Q: What does r2SCAN give for hexagonal V2Fe3Ge in P6_3/mmc, no. 194?
A: The maximum sphere-projected spin moment is 2.48 μ_B.

Q: What does PBEsol give for orthorhombic magnesium germanium arsenide (MgGeAs2) in Pna2_1, no. 33?
A: The atomic volume is 24.7 A^3/atom.

Q: What does r2SCAN+U give for cubic K2FeNpO6 in Fm-3m, no. 225?
A: The modulus of the Fe atomic spin moment with SO coupling is 3.97 μ_B.

Q: What does r2SCAN+rVV10 give for Ba3Zn2Bi2Sb2 in C2/m?
A: The DOS at the Fermi level is 0.16 per eV per atom.

Task: estimate the r2SCAN result for MgNbGe in P4/nmm.
Answer: magnitude of e²qQ/h at the Nb site 23.1 MHz, highest ν_NQR(Nb) 3.85 MHz, EFG tensor eigenvalue V_zz for Ge -2.91 ×10²¹ V/m², (V_xx − V_yy)/V_zz at the Ge site 0.00, magnitude of e²qQ/h at the Ge site 13.8 MHz and highest ν_NQR(Ge) 2.30 MHz

Q: What does r2SCAN give for Li4Ga3Si3O12Cl in P-43n?
A: The largest linear electro-optic coefficient is 0.73 pm/V, the max. electro-optic FOM (n³r) is 2.93 pm/V, the max. EO figure of merit n³r/ε_r (ε_r parallel to the field) is 0.54 pm/V and the optical refractive index is 1.586.

Task: estimate the RPA@r2SCAN result for hexagonal ScTiZr6 in P-6m2, no. 187.
Answer: ΔH_f 0.00 eV per atom

Q: What does r2SCAN+U+rVV10 give for tetragonal ZnCoI4 in I4_1/a, no. 88?
A: The modulus of the Co atomic spin moment with SO coupling is 2.58 μ_B.

Task: estimate the r2SCANh result for monoclinic C28H14O6 in P2_1/c, no. 14 (P = 8 GPa).
Answer: calculated lowest direct band-gap energy E_dir 0.903 eV

Task: estimate the r2SCAN result for TiNi5P in P4/mmm.
Answer: product of resistivity and electron mean free path along the least favourable axis 35.4 ×10⁻¹⁶ Ω m²

Q: What does r2SCAN give for cubic Hf4N in Pm-3m, no. 221?
A: The single-crystal elastic constant C11 is 241 GPa, the single-crystal elastic constant C12 is 109 GPa and the single-crystal elastic constant C44 is 102 GPa.

Q: What does LDA give for orthorhombic Mo2SSe3 in Pmm2, no. 25 (remark: doubtful: it includes the strain energy of another functional's geometry)?
A: The relative energy vs. P21/m ordering is 0.967 meV per atom.

Task: estimate the LDA result for monoclinic C6H8N2O2 in P2_1/c, no. 14 (remark: doubtful: it relaxed to a cell whose proportions differ from the given one's by over 8%).
Answer: harmonic average of the effective mass of holes over crystal directions 2.483 m_e

Q: What does r2SCAN+rVV10 give for the orthorhombic Zn2PN3 (100)/rhombohedral Cr2O3 (01-12) interface?
A: The interfacial work of separation is 2.75 J m⁻², the shortest nearest-neighbour distance across the interface is 1.96 Å and the potential step due to the interface dipole is -0.596 eV.

Q: What does r2SCAN give for tetragonal CaScZrIr2 in I-4m2, no. 119?
A: The atomic volume is 22.0 A^3/atom.

Task: estimate the r2SCAN result for rhombohedral CuZnF6 in R-3, no. 148.
Answer: ΔH_f -1.78 eV per atom

Task: estimate the r2SCAN result for monoclinic Nd2MgSnO6 in P2_1/c, no. 14.
Answer: wavenumber of the highest-lying longitudinal polar phonon 655 cm⁻¹

Q: What does r2SCAN give for hexagonal Re3Pt9B4 in P-62m, no. 189?
A: The bulk modulus B is 265 GPa.

Task: estimate the r2SCAN+rVV10 with HSE06 band edges result for cubic LiTl (100) on a hexagonal ZnO (11-20) substrate (remark: this method failed a lab check: a barrier's change between two metals on one substrate).
Answer: Schottky barrier to the conduction band -0.17 eV and Schottky barrier to the valence band 2.69 eV

Q: What does r2SCAN with HSE06 band edges give for Cl substituting for O in orthorhombic CaPdP2O7 in Imma, no. 74 (16j position, fractional coordinates 0.22, 0.14, 0.44, at the defect's most favourable allowed chemical potentials)?
A: The formation energy (charge +1, Fermi level at VBM) is 2.05 eV and the formation energy (charge 0, Fermi level at VBM) is 3.09 eV.

Task: estimate the HSE06 result for the (010) face of orthorhombic HgCdSe2 in Pmn2_1, no. 31 (terminated by a half-occupied layer of HgSe over CdSe, from the bulk band edges).
Answer: surface electron affinity (EA) 5.70 eV

Q: What does r2SCAN, for the best-conducting or the mean polarisation give for perovskite SrRhO3 in Pnma, no. 62?
A: The lowest plasmon energy ħω_p (highest-conductivity or averaged polarization) is 0.87 eV.

Task: estimate the r2SCAN result for tetragonal LaRhPdSbAs in P4/nmm, no. 129.
Answer: EFG tensor eigenvalue V_zz for Sb -16.4 ×10²¹ V/m², (V_xx − V_yy)/V_zz at the Sb site 0.00, magnitude of e²qQ/h at the Sb site 215 MHz, highest ν_NQR(Sb) 64.5 MHz, EFG tensor eigenvalue V_zz for As 0.38 ×10²¹ V/m² and (V_xx − V_yy)/V_zz at the As site 0.00

Q: What does PBEsol+SOC give for tetragonal ZrFe2Si2 in I4/mmm, no. 139?
A: The density of states within about 0.2 eV of the Fermi energy is 0.766 states/eV per atom.

Q: What does r2SCAN+U give for NaMnVO4 in Pnma?
A: The specific heat c_v at 298 K is 0.700 kJ/(kg K).

Task: estimate the r2SCAN result for Ru2VGe in Fm-3m.
Answer: ΔH_f -0.41 eV per atom

Task: estimate the r2SCAN+rVV10 result for rhombohedral RbNaHg2Br6 in R-3, no. 148.
Answer: m_n* parallel to the (001) plane 0.51 m_e and conduction-band effective mass along c 0.75 m_e

Task: estimate the r2SCAN+U result for monoclinic K2MoF5 in C2/c, no. 15.
Answer: largest atom-resolved magnetic moment 1.73 μ_B, saturation magnetisation μ_0M_s 0.00 T and energy by which FM order is favored over the best competing order -2 meV per magnetic atom

Task: estimate the HSE06 result for Ca substituting for Hf neighboring an interstitial F atom in monoclinic hafnium oxide in P2_1/c, no. 14 (remark: Ca_Hf–F_i(-1) can rearrange into a lower defect; the host may rearrange around Ca_Hf–F_i(-1); Ca_Hf–F_i can rearrange into a lower defect; the host may rearrange around Ca_Hf(0); the host may rearrange around F_i(0); F_i can rearrange into a lower defect).
Answer: association energy (neutral defects, isolated defects minus complex) 0.76 eV

Q: What does r2SCAN+rVV10 give for orthorhombic Ba2GeTe5 in Pnma, no. 62?
A: The average Bader volume of Ba is 28.1 Å^3, the average Bader volume of Ge is 20.6 Å^3 and the average Bader volume of Te is 41.4 Å^3.

Task: estimate the r2SCAN result for orthorhombic LaNi2Al10 in Cmcm, no. 63.
Answer: EFG tensor eigenvalue V_zz for Ni -1.34 ×10²¹ V/m², (V_xx − V_yy)/V_zz at the Ni site 0.59, magnitude of e²qQ/h at the Ni site 5.25 MHz and highest ν_NQR(Ni) 2.77 MHz

Q: What does HSE06 give for YAlGeO5 in Pbam?
A: The calculated direct band gap is 5.95 eV and the calculated band gap with SOC is 5.95 eV.